Crystal	Symmetry	Theory	Result
SrCa2MgNi	P4/mmm	r²SCAN	energy above hull 97 meV/atom; cohesive energy 2.46 eV/atom; states at Fermi level 0.57 per eV per atom; unenhanced Sommerfeld coefficient 6.65 mJ/(mol K²); density 2.63 g/cm³
NiVSb	P4/nmm	r²SCAN	energy above hull 6 meV/atom; cohesive energy 4.21 eV/atom; states at Fermi level 0.52 per eV per atom; unenhanced Sommerfeld coefficient 3.66 mJ/(mol K²); density 8.23 g/cm³; formation energy with spin-orbit coupling -0.251 eV/atom
Ca2AuP2	C2/m	r²SCAN	energy above hull 85 meV/atom; cohesive energy 3.91 eV/atom; states at Fermi level 0.08 per eV per atom; unenhanced Sommerfeld coefficient 0.95 mJ/(mol K²); density 5.16 g/cm³; formation energy with spin-orbit coupling -1.047 eV/atom
Zn5Mg	Cmmm	r²SCAN	energy above hull 80 meV/atom; cohesive energy 1.52 eV/atom; states at Fermi level 0.27 per eV per atom; unenhanced Sommerfeld coefficient 3.84 mJ/(mol K²); density 6.41 g/cm³